Computed values

Q: What does DFT-r2SCAN give for Zr6NiSn2 in P-62m?
A: The density of electronic states at εF is 0.82 per eV per atom.

Q: What does PET-MAD-S 1.6+D3(BJ) (machine-learned potential) give for AlAsSiSe in P3m1 (+2% uniaxial strain along [11-20], other dimensions held) (remark: without LO-TO splitting)?
A: The top zone-centre optical mode is 486 cm^-1.

Q: What does r²SCAN+SOC give for CoPd8 in I4/mmm?
A: The magnetic hardness parameter √(K/(μ₀M_s²)) is 1.58, the theoretical maximum energy product is 37 kJ/m³ and the magnetization due to electron spin is 0.43 T.

Task: estimate the DFT-r2SCAN result for Zr2TaIn in P4/mmm.
Answer: spectral position of the reflectivity minimum 550 nm and reflectance at the dip minimum 47 %

Task: estimate the DFT-r2SCAN result for TiZn2Al in P4/mmm.
Answer: average volume of titanium atoms by Bader partitioning 11.4 Å3, average volume of zinc atoms by Bader partitioning 16.7 Å3 and average volume of aluminum atoms by Bader partitioning 14.3 Å3

Q: What does DFT-r2SCAN give for Ag12Sb4S13 in I-43m?
A: The number of electrons in occupied 4d states per Ag atom is 9.8, the occupied Ag 4d band center relative to the Fermi level is -3.22 eV, the number of electrons in occupied 5s states per Sb atom is 1.8, the occupied Sb 5s band center relative to the Fermi level is -8.59 eV, the number of electrons in occupied 5p states per Sb atom is 2.6 and the number of electrons in occupied 3p states per S atom is 4.8.

Task: estimate the DFT-r2SCAN result for a disordered solid solution of Ba3VAsO8 in R-3m.
Answer: average V–O nearest-neighbor distance 1.71 angstrom and average As–O nearest-neighbor distance 1.69 angstrom

Task: estimate the LAK result for SrSnSe2 in Cm.
Answer: heat of formation -1.35 eV/atom

Q: What does HSEsol+SOC give for LaOsSi3 in I4mm?
A: The calculated band gap Eg is 0.00 eV.

Task: estimate the the study of a defect (r²SCAN, against HSE06's band edges) result for interstitial Ag in BaTiO3 in Amm2.
Answer: defect formation energy E_f (EF at midgap, most favorable chemical potentials) 5.61 eV

Q: What does DFT-PBEsol give for Nb2SeS in Pmm2 (2 + 2 superlattice)?
A: The calculated band gap Eg is 0.00 eV.

Q: What does HSE06+SOC give for Si/Sn0.0625Ge0.9375 grown on Si0.835Ge0.165(110) (remark: a layer has next to no gap)?
A: The conduction band offset Ec(Ge0.9375Sn0.0625) − Ec(Si) is 0.0740 eV, the valence band offset Ev(Si) − Ev(Ge0.9375Sn0.0625) is -1.13 eV, the calculated band gap of Si is 1.08 eV and the calculated band gap of Sn0.0625Ge0.9375 is 0.0255 eV.

Task: estimate the DFT-r2SCAN result for Zr2Ni3CuAl2 in P3m1.
Answer: unscreened Drude plasma energy 3.42 eV, lowest principal unscreened plasma frequency 2.16 eV, lowest plasmon energy 15.22 eV, solar absorptance at zero transmittance 49 %, fraction of daylight transmitted by a 10-nm-thick film 23 % and width of the photon-energy range with hyperbolic dispersion 0.00 eV

Q: What does DFT-r2SCAN give for Rb3YbV2O8 in P-3m1?
A: The formation energy relative to the convex hull is 0.0 meV per atom, the atomisation energy per atom is 5.31 eV/atom, the crystal density is 4.54 g/cc and the heat of formation with spin-orbit effects included is -2.725 eV/atom.

Task: estimate the r²SCAN+U result for CaLaCrSnO6 in Pc.
Answer: spin splitting between the valence band edges 1.26 eV and opposite-spin CBM relative to the overall CBM 0.64 eV

Task: estimate the HSE06+SOC result for ZnTe0.5625Se0.4375/CdTe0.0625S0.9375 grown on InP(001).
Answer: conduction band offset Ec(CdS0.9375Te0.0625) − Ec(ZnSe0.4375Te0.5625) -0.954 eV, valence band offset Ev(ZnSe0.4375Te0.5625) − Ev(CdS0.9375Te0.0625) 0.851 eV, calculated band gap of ZnTe0.5625Se0.4375 1.893 eV and calculated band gap of CdTe0.0625S0.9375 1.790 eV